* rubidium potassium aluminum oxide (Rb2KAlO3) (C2/m), (1 1 -1) facet: r2SCAN meta-GGA γ_surf 0.33 J m⁻²
* La-Mg-Ir compound LaMg3Ir (P21/m), (1 0 -4) facet: r2SCAN meta-GGA γ_surf 0.83 J m⁻²
* Mo2Ni6P3 (Pmmn), (111) surface, no spin: r2SCAN meta-GGA γ_surf 2.03 J m⁻²
* MoP2 (Cmc21), (021) surface: r2SCAN meta-GGA γ_surf 1.61 J m⁻²
* CsUVO6 (P21/c), (100) surface, ending in Cs over O: r2SCAN meta-GGA γ_surf 0.24 J m⁻²
* Sr-Cu-Sn compound SrCu2Sn2 (C2/m), (0 0 1) facet, Sn termination above Cu: r2SCAN meta-GGA γ_surf 1.13 J m⁻²
* ScGa2Al (P4/mmm), (110) surface: r2SCAN meta-GGA γ_surf 1.21 J m⁻²
* ordered AlAs0.5P0.5 (P3m1), (10-13) facet: r2SCAN meta-GGA γ_surf 1.07 J m⁻²
* PoSn (R3m), (11-20) facet: r²SCAN+rVV10 γ_surf 0.42 J m⁻²
* wurtzstannite Cu2S4SnZn, (2 1 0) facet, Cu2S4SnZn termination above Cu2S4SnZn: r2SCAN meta-GGA γ_surf 0.49 J m⁻²
* calcium zinc arsenide (CaZn2As2) (P-3m1), (10-12) facet, half a layer of Ca termination above Zn: r2SCAN meta-GGA γ_surf 0.73 J m⁻²
* La-Sc-Pd-Ga compound LaScPd2Ga2 (P-3m1), (10-10) facet, 7.7 Å thick film: PET-MAD-S 1.6 (machine-learned potential) γ_surf 1.35 J m⁻²
* V3N (C2221), (021) surface: r2SCAN meta-GGA γ_surf 2.95 J m⁻²
* BaCuSi (Immm), (112) surface: r2SCAN meta-GGA γ_surf 0.65 J m⁻²
* zirconium indium nitride (Zr3InN) (Cmcm), (0 1 1) facet: r2SCAN meta-GGA γ_surf 1.72 J m⁻²
* cobalt palladium selenide (CoPd2Se2) (Ibam), (1 1 0) facet, half a layer of Pd termination above Se: r2SCAN meta-GGA γ_surf 0.83 J m⁻²